Crystal; Symmetry; Functional; Remark; net magnetic moment per f.u. [Bohr magnetons]
Mn6WCr; Amm2, #38; DFT (PBEsol); another spin order may be lower; 5.32
SrFePd3C; Pnma; DFT (PBE); -; 0.00